Within a dielectric-dependent hybrid+SOC, the LaSc<sub>0.25</sub>Lu<sub>0.75</sub>O<sub>3</sub>/SrSnO<sub>3</sub> heterojunction, pseudomorphic on SrSnO<sub>3</sub>(001) is found to have a VBO (LaSc<sub>0.25</sub>Lu<sub>0.75</sub>O<sub>3</sub> − SrSnO<sub>3</sub>) of 1.085 eV, a calculated bandgap of LaSc<sub>0.25</sub>Lu<sub>0.75</sub>O<sub>3</sub> of 6.308 eV and a calculated bandgap of SrSnO<sub>3</sub> of 4.281 eV. the Al<sub>0.6875</sub>Ga<sub>0.3125</sub>As<sub>0.6875</sub>P<sub>0.3125</sub>/Zn<sub>0.8125</sub>Mg<sub>0.1875</sub>S<sub>0.25</sub>Se<sub>0.75</sub> heterojunction, pseudomorphic on GaAs(110) was studied in HSE06+SOC, where its VBO (Al<sub>0.6875</sub>Ga<sub>0.3125</sub>As<sub>0.6875</sub>P<sub>0.3125</sub> − Zn<sub>0.8125</sub>Mg<sub>0.1875</sub>S<sub>0.25</sub>Se<sub>0.75</sub>) equals 0.886 eV, its calculated bandgap of Al<sub>0.6875</sub>Ga<sub>0.3125</sub>As<sub>0.6875</sub>P<sub>0.3125</sub> equals 1.962 eV and its calculated bandgap of Zn<sub>0.8125</sub>Mg<sub>0.1875</sub>S<sub>0.25</sub>Se<sub>0.75</sub> equals 2.629 eV. Within a dielectric-dependent hybrid+SOC, the PbHf<sub>0.75</sub>Sn<sub>0.25</sub>O<sub>3</sub>/BiYO<sub>3</sub> heterojunction, pseudomorphic on PbHf<sub>0.75</sub>Sn<sub>0.25</sub>O<sub>3</sub>(001) is found to have a VBO (PbHf<sub>0.75</sub>Sn<sub>0.25</sub>O<sub>3</sub> − BiYO<sub>3</sub>) of -0.410 eV, a calculated bandgap of PbHf<sub>0.75</sub>Sn<sub>0.25</sub>O<sub>3</sub> of 3.569 eV and a calculated bandgap of BiYO<sub>3</sub> of 3.593 eV. the β-Al<sub>1.25</sub>In<sub>0.25</sub>Ga<sub>0.5</sub>O<sub>3</sub>/β-Al<sub>0.25</sub>Ga<sub>1.75</sub>O<sub>3</sub> heterojunction, pseudomorphic on β-Ga<sub>2</sub>O<sub>3</sub>(010) was studied in a dielectric-dependent hybrid+SOC (remark: this method failed a lab check: barrier for holes), where its VBO (β-Al<sub>1.25</sub>In<sub>0.25</sub>Ga<sub>0.5</sub>O<sub>3</sub> − β-Al<sub>0.25</sub>Ga<sub>1.75</sub>O<sub>3</sub>) equals -0.177 eV.